Calculated properties

H2 O12 S3 Th1 (space group P-1, #2) was studied in r²SCAN, where its elastic modulus c24 equals 0.7 GPa, its elastic modulus c25 equals 4.1 GPa, its elastic modulus c26 equals -7.9 GPa, its elastic modulus c34 equals 9.6 GPa, its elastic modulus c35 equals 4.3 GPa and its elastic modulus c36 equals -5.1 GPa.
Within r2SCAN+rVV10, S8 Tl4 Tm1 Y3 (space group R-3m, #166) (remark: 4f levels left out) is found to have a hull distance of 1 meV/atom, a mass per unit volume of 6.13 g/cm^3 and a ΔE_f with SOC of -1.705 eV atom⁻¹.